Computed values

compound	symmetry	functional	result
Y6InS4	Cmcm	r2SCAN	unscreened intraband plasma energy 2.41 eV; lowest unscreened intraband plasma energy over electric-field directions 1.58 eV; energy of the lowest plasmon mode 13.04 eV; quasi-static Q_LSPR (−ε_1/ε_2) at 633 nm 0.53; solar absorptance α_s (opaque) 45 %; T_vis of a 10 nm film 46 %
YZr2Rh2	I4/mmm	r2SCAN	unscreened intraband plasma energy 3.30 eV; lowest unscreened intraband plasma energy over electric-field directions 3.17 eV; energy of the lowest plasmon mode 12.73 eV; solar absorptance α_s (opaque) 48 %; T_vis of a 10 nm film 28 %; hyperbolic bandwidth 0.00 eV
Mn2Ni3P	R-3m	r2SCAN	unscreened intraband plasma energy 3.31 eV; lowest unscreened intraband plasma energy over electric-field directions 2.75 eV; energy of the lowest plasmon mode 19.53 eV; solar absorptance α_s (opaque) 41 %; T_vis of a 10 nm film 19 %; hyperbolic bandwidth 0.00 eV
Au4Zn3	R-3m	r2SCAN	unscreened intraband plasma energy 8.23 eV; lowest unscreened intraband plasma energy over electric-field directions 7.58 eV; quasi-static Q_LSPR (−ε_1/ε_2) at 633 nm 3.1; solar absorptance α_s (opaque) 15 %; T_vis of a 10 nm film 37 %; hyperbolic bandwidth 0.00 eV